Within r²SCAN+U+rVV10, MoBr2F (space group C2/c) is found to have a shear modulus G of 19 GPa and a Young's modulus E of 48 GPa.
the sodium cobalt iridium telluride Na4Co3IrTe8 (space group R-3m) (on the lattice of Ag4Co3IrTe8) was studied in GGA-PBEsol, where its N(E) within ~0.4 eV of EF equals 0.359 states/eV per atom.
Within PET-OMAD-S (machine-learned potential), intermetallic YPtAl (space group P-62m) is found to have a frequency of the lowest Γ-point optical mode (negative values denote imaginary frequencies) of 81.37 1/cm.
Within r²SCAN, MgHgS2 (space group Cm) is found to have a Ps of 54.7 μC/cm2, a switching energy barrier ΔE (upper limit) of 73.6 meV atom⁻¹, a polar double-well depth (upper bound) of 50.8 meV atom⁻¹, an ideal polarisation reversal field (upper limit) of 27.6 MV/cm and an E_nonpolar − E_polar of 50.8 meV atom⁻¹.
Within r²SCAN shifted to the HSE06 gap, the barium strontium vanadium oxide Ba2SrV2O8 (space group R-3m) is found to have a refractive index perpendicular to the c axis at 589 nm of 1.98 and a c-axis refractive index at 589 nm of 2.01.
Within r²SCAN+U+rVV10, Cs2BaMnBr6 (space group Fm-3m) is found to have an average electron effective mass of 3.10 mₑ.
Within r²SCAN+rVV10 with HSE06 band edges, interstitial H in In4Se3 (space group Pnnm) is found to have a trap level Et − Ev (+/0) of 0.59 eV and a donor ionization energy (+/0) of 0.00 eV.
IrCaBO5 (space group P-1) was studied in HSE, where its computed electronic band gap equals 0.78 eV.
Within r²SCAN, In2CuAsS2 (space group I-4m2) (remark: without LO-TO splitting) is found to have an ω_max(Γ) of 306 1/cm.
Within r²SCAN, ZrAsO4F (space group C2/m) is found to have a bandgap (r2SCAN, SOC not included) of 5.19 eV.
Within r²SCAN+rVV10, C4H4N6O2 (space group P2_1/c) is found to have a ⟨q_Bader⟩(C) of 1.38 e, a ⟨q_Bader⟩(H) of 0.51 e, a ⟨q_Bader⟩(O) of -1.25 e and a ⟨q_Bader⟩(N) of -0.84 e.
intermetallic LuPt2CdBi2 (space group I-42d) was studied in r²SCAN+rVV10, where its formation energy per atom equals -0.66 eV per atom.
the vanadium aluminum boride VAlB4 (space group Immm) was studied in r²SCAN, where its Néel temperature TN equals 155 K, its MFA critical temperature Tc equals 208 K, its Weiss temperature θW equals -129 K and its width of the magnon spectrum equals 203 meV.
BiSnF5 (space group Cm) was studied in r²SCAN shifted to the HSE06 gap, where its refractive index in the long-wavelength limit equals 1.83, its optical permittivity ε_opt equals 3.34, its refractive index n (λ = 589 nm) equals 1.87, its optical birefringence (λ → ∞) equals 0.064, its birefringence (λ = 589 nm) equals 0.070 and its Abbe number equals 28.
Within r²SCAN, FeCuSr2O3S (001) (space group P4/nmm) (top layer O, then Sr) is found to have a m_loc of the uppermost Fe sites of 3.58 μB.
Within HSE, a random substitutional alloy of Gd0.875Sc0.125AlO3 (space group Pnma) is found to have a computed electronic band gap of 6.41 eV.